First-principles data

With r2SCAN+rVV10, we obtain for the 2D heterostructure platinum disulfide/platinum diselenide a binding energy of 14.9 meV/Å², a spacing of 3.36 Å and an interface dipole of 0.0588 eV.
With r2SCAN+rVV10, we obtain for ZrSe2 on Mo0.75W0.25S2 a binding energy of 15.59 meV/Å², a spacing of 3.411 Å and an interface dipole of 0.029 eV.
Calculations on the 2D heterostructure carbon monofluoride/copper tungsten sulfide with r2SCAN+rVV10 yield a binding energy of 11.3 meV/Å², a spacing of 2.95 Å and an interface dipole of -0.0509 eV.